Calculated properties

Compound & Symmetry & Functional & Result \\
\hline
CaIn$_2$Te$_4$ & I422, no. 97 & hybrid DFT (HSE06) & unit cell volume 479.5 Å³; number of formula units Z 2 \\
TiTaCo$_6$ & Fm$\bar{3}$m, no. 225 & DFT (r2SCAN) & conventional cell volume 374.1 Å³; number of formula units Z 4 \\